Within rev-vdW-DF2, VZrPtS6 (space group P3m1, trigonal) (same cell size and shape as HfZrPtS6) is found to have a magnetic moment per atom of 0.12 μB/atom.